Calculated properties

When Ti₂Si₃ [No. 69] is calculated with r2SCAN, the energy above hull is 98 meV/atom, the cohesive energy is 5.22 eV/atom, the states at Fermi level is 0.21 per eV per atom, the unenhanced Sommerfeld coefficient is 2.50 mJ/(mol K²) and the density is 4.08 g/cm³.
When Pd₆Cu₅Bi [No. 65] is calculated with r2SCAN, the energy above hull is 12 meV/atom, the cohesive energy is 4.01 eV/atom, the states at Fermi level is 0.31 per eV per atom, the unenhanced Sommerfeld coefficient is 8.6 mJ/(mol K²), the density is 11.27 g/cm³ and the formation energy with spin-orbit coupling is -0.129 eV/atom.
We ran r2SCAN on Li₇Ge₂ [No. 65] and found that its energy above hull is 19 meV/atom, its cohesive energy is 2.43 eV/atom, its states at Fermi level is 0.11 per eV per atom, its unenhanced Sommerfeld coefficient is 2.34 mJ/(mol K²) and its density is 2.38 g/cm³. Experiment gives it a density of 2.25 g/cm³.
When Sr₂Ir₂Cu [No. 71] is calculated with r2SCAN, the energy above hull is 15 meV/atom, the cohesive energy is 4.62 eV/atom, the states at Fermi level is 0.29 per eV per atom, the unenhanced Sommerfeld coefficient is 3.45 mJ/(mol K²), the density is 9.28 g/cm³ and the formation energy with spin-orbit coupling is -0.269 eV/atom.
When YAu₄ZnAl₂ [No. 166] is calculated with r2SCAN, the energy above hull is 58 meV/atom, the cohesive energy is 3.85 eV/atom, the states at Fermi level is 0.34 per eV per atom, the unenhanced Sommerfeld coefficient is 6.32 mJ/(mol K²), the density is 11.36 g/cm³ and the formation energy with spin-orbit coupling is -0.564 eV/atom.
We ran r2SCAN on PdAu₆Al₂ [No. 12] and found that its energy above hull is 49 meV/atom, its cohesive energy is 3.81 eV/atom, its states at Fermi level is 0.26 per eV per atom, its unenhanced Sommerfeld coefficient is 5.49 mJ/(mol K²), its density is 14.98 g/cm³ and its formation energy with spin-orbit coupling is -0.290 eV/atom.
We ran r2SCAN on Sc₂ZrCu₄Ge₄ [No. 71] and found that its energy above hull is 0.0 meV/atom, its cohesive energy is 4.67 eV/atom, its states at Fermi level is 0.27 per eV per atom, its unenhanced Sommerfeld coefficient is 6.9 mJ/(mol K²) and its density is 6.99 g/cm³.
When Rh₃In₃Sn [No. 166] is calculated with r2SCAN, the energy above hull is 73 meV/atom, the cohesive energy is 4.25 eV/atom, the states at Fermi level is 0.44 per eV per atom, the unenhanced Sommerfeld coefficient is 7.28 mJ/(mol K²), the density is 9.90 g/cm³ and the formation energy with spin-orbit coupling is -0.424 eV/atom.
When Zr4AlC2P [P-6m2] is calculated with r2SCAN, the energy above hull is 75 meV/atom, the cohesive energy is 6.60 eV/atom, the states at Fermi level is 0.40 per eV per atom, the unenhanced Sommerfeld coefficient is 7.52 mJ/(mol K²) and the density is 5.58 g/cm³.
When CsHgF₅ [No. 74] is calculated with r2SCAN, the energy above hull is 8 meV/atom, the cohesive energy is 2.47 eV/atom, the states at Fermi level is 0.42 per eV per atom, the unenhanced Sommerfeld coefficient is 6.86 mJ/(mol K²), the density is 4.91 g/cm³ and the formation energy with spin-orbit coupling is -1.696 eV/atom.
When Sr₂LaCu₃O₇ [No. 47] is calculated with r2SCAN, the energy above hull is 29 meV/atom, the cohesive energy is 5.04 eV/atom, the states at Fermi level is 0.19 per eV per atom, the unenhanced Sommerfeld coefficient is 5.7 mJ/(mol K²) and the density is 6.07 g/cm³.
When KReOBr4 [C2/m] is calculated with r²SCAN+rVV10, the energy above hull is 18 meV/atom, the cohesive energy is 3.67 eV/atom, the states at Fermi level is 0.07 per eV per atom, the unenhanced Sommerfeld coefficient is 1.12 mJ/(mol K²), the density is 5.18 g/cm³ and the formation energy with spin-orbit coupling is -1.132 eV/atom.